compound & symmetry & case & method & remark & result \\
\hline
β-diplatinum silicide & - & p-type carriers & r2SCAN with spin–orbit coupling & The undoped crystal's own electrons and holes change the coefficient by 10 μV/K or more up to 10²¹ per cm³ at 300 K, up to 10²¹ at 600 K and up to 10²¹ at 900 K, and the second set's often at heavier doping and lower temperature too. Those values hang on the overlap, and on giving electrons and holes the same relaxation time. HSE06 gives these bands no gap & peak relaxation-time-normalized power factor at 300 K 1.4 ×10¹⁰ W/(m K² s); peak relaxation-time-normalized power factor at 600 K 5.4 ×10¹⁰ W/(m K² s); peak relaxation-time-normalized power factor at 900 K 9.8 ×10¹⁰ W/(m K² s) \\
ordered Zr$_{0.5}$Ti$_{0.5}$O$_2$ & No. 88 & conduction electrons & r2SCAN with spin–orbit coupling & - & peak relaxation-time-normalized power factor at 300 K 22 ×10¹⁰ W/(m K² s); peak relaxation-time-normalized power factor at 600 K 39 ×10¹⁰ W/(m K² s); peak relaxation-time-normalized power factor at 900 K 44 ×10¹⁰ W/(m K² s) \\
open-framework elemental silicon (Si24) & - & conduction electrons & r2SCAN with spin–orbit coupling & The undoped crystal's own electrons and holes change the coefficient by 10 μV/K or more up to 10¹⁹ per cm³ at 900 K, and the second set's often at heavier doping and lower temperature too. Those values hang on the gap, and on giving electrons and holes the same relaxation time. r2SCAN usually makes a gap too narrow. HSE06 gives these bands a gap of 1.03 eV & peak relaxation-time-normalized power factor at 300 K 16 ×10¹⁰ W/(m K² s); peak relaxation-time-normalized power factor at 600 K 40 ×10¹⁰ W/(m K² s); peak relaxation-time-normalized power factor at 900 K 72 ×10¹⁰ W/(m K² s) \\
TcO$_3$F (technetium trioxide fluoride) & No. 14 & p-type carriers & HSE06 with spin–orbit coupling & The holes are so heavy that they may hop rather than move in bands, which the calculation assumes & peak relaxation-time-normalized power factor at 300 K 14 ×10¹⁰ W/(m K² s) \\
Hf(AsO$_4$)F & No. 12 & conduction electrons & HSE06 with spin–orbit coupling & - & maximum power factor per unit relaxation time (PF/τ) for Seebeck magnitudes ≥ 100 μV/K at 300 K 9.7 ×10¹⁰ W/(m K² s) \\
Be$_2$PN$_3$ & No. 36 & p-type carriers & HSE06 with spin–orbit coupling & - & maximum power factor per unit relaxation time (PF/τ) for Seebeck magnitudes ≥ 100 μV/K at 300 K 8.4 ×10¹⁰ W/(m K² s) \\
AlVO$_4$ (aluminum orthovanadate) & No. 186 & p-type carriers & HSE06 with spin–orbit coupling & - & peak relaxation-time-normalized power factor at 300 K 35 ×10¹⁰ W/(m K² s); peak relaxation-time-normalized power factor at 600 K 57 ×10¹⁰ W/(m K² s); peak relaxation-time-normalized power factor at 900 K 68 ×10¹⁰ W/(m K² s) \\
LaYCu$_2$O$_2$Se$_2$ & No. 99 & p-type carriers & r2SCAN with spin–orbit coupling & - & peak relaxation-time-normalized power factor at 300 K 8.9 ×10¹⁰ W/(m K² s); peak relaxation-time-normalized power factor at 600 K 23 ×10¹⁰ W/(m K² s); peak relaxation-time-normalized power factor at 900 K 34 ×10¹⁰ W/(m K² s) \\